Calculated properties

With r²SCAN with HSE06 band edges, we obtain for F on O's site in BaHfSi3O9 (space group P-6c2) (site 12l at 0.09 0.41 0.12, in the growth that favours it most) a defect formation energy at the valence band maximum (q = +1) of -3.05 eV and a defect formation energy at the valence band maximum (q = -1) of 7.32 eV.

Calculations on Sr2ZnTeO6 (space group #12) with r2SCAN yield a Fröhlich coupling constant α for electrons of 1.86, a polaron binding energy E_pol (electron) of 108 meV, an electron-polaron mass m_pol of 0.51 mₑ and a mean longitudinal optical phonon energy of 56 meV.

Calculations on NbCd3 (space group #221) with PBEsol (remark: without LO-TO splitting) yield a highest-frequency Γ mode without LO–TO splitting of 191 cm⁻¹.

Calculations on ZrNbMoS5 (space group #63) with r²SCAN+rVV10 yield a ΔE_f of -1.4 eV per atom.

Calculations on alpha-Sm2S3 with r2SCAN yield a Fröhlich coupling constant α for electrons of 1.02, a polaron binding energy E_pol (electron) of 37 meV, an electron-polaron mass m_pol of 0.46 mₑ and a mean longitudinal optical phonon energy of 36 meV.

With r2SCAN, we obtain for NiRhPt (space group #63) a mean Bader charge on nickel atoms of 0.36 e, a mean Bader charge on rhodium atoms of 0.05 e and a mean Bader charge on platinum atoms of -0.40 e.

With r2SCAN, we obtain for ThRhGa (space group #189) a (1/ρ)(dρ/dT) at room temperature of 0.35 % per K, an electrical resistivity at 77 K of 9.7 uOhm cm, a 8 nm wire resistivity at room temperature along the best of three axes of 48 uOhm cm, an electronic mean free path λ at room temperature weighted by contribution to the current of 3.8 nm, a Drude scattering time τ at room temperature of 8.9 fs and an electronic part of the thermal conductivity at room temperature derived from the electrical resistivity via the W–F law of 15 W/mK.

Calculations on the Fm-3m ThGe(100)/P2/c MgWO4(010) interface with r²SCAN+rVV10 (remark: this method failed a lab check: work of separation) yield an ideal work of separation of 0.64 J m⁻².

Calculations on Ag5SeO6 (space group #12) with r2SCAN yield a resistivity–mean free path product along the worst axis of 277 ×10⁻¹⁶ Ω m².

With r2SCAN, we obtain for an O–C defect pair (O_C–C_Si) in 4H-SiC (space group #186) a lowest calculated energy vs. the NN pair (charge +2, separation 3.61 Å) of 1.49 eV.

Calculations on ζ′-Au5Sn (+3% shear deformation between [0001] and [1-100]) with PBEsol yield a 589 nm reflectivity of 69.37 %, an optical constant n at 589 nm of 1.786, an imaginary refractive index (589 nm) of 3.945, an optical constant n at 193 nm of 1.587 and an imaginary refractive index (193 nm) of 1.743.

With r2SCAN, we obtain for Nd2PdGa12 (space group #125) an occupation n_5d per Nd atom of 2.2, a centre of gravity of the occupied Nd 5d states with respect to the Fermi energy of -2.69 eV, an occupation n_4d per Pd atom of 9.2, a centre of gravity of the occupied Pd 4d states with respect to the Fermi energy of -4.33 eV, an occupation n_4s per Ga atom of 1.0 and a centre of gravity of the occupied Ga 4s states with respect to the Fermi energy of -6.67 eV.

With r2SCAN, we obtain for La5Pt2O12 (space group #12) an incompressibility of 137 GPa.

Calculations on Li2LaNpO2Te2 (space group #99) with r2SCAN yield a conduction-band effective mass of 1.40 mₑ.

Calculations on FeOCl (space group #59) with PBE (remark: in its own antiferromagnetic order) yield a total magnetic moment per atom of 0.0 μ_B/atom.

With r²SCAN+U, we obtain for a neutral Ba vacancy in Ba2Ti13O22 (space group P21) (site 2a at 0.08 0 0.08, Ba-rich) a ΔM_net of 0.0 Bohr magnetons.